B4N3P in Cm
functional: PET-OMat-S (machine-learned potential)
cell volume V: 117.8 Å³
number of formula units Z: 2

Mn2Si3O8 in P2221
functional: r²SCAN
cell volume V (Z = 6): 1078 Å³

AlGa2In2N5 in Imm2
functional: PET-OMAD-S+D3(BJ) (machine-learned potential)
cell volume V: 249.3 Å³
number of formula units Z: 2

Na2MgNpSe4 in P2/m
functional: r²SCAN
cell volume V (8 atoms): 197.1 Å³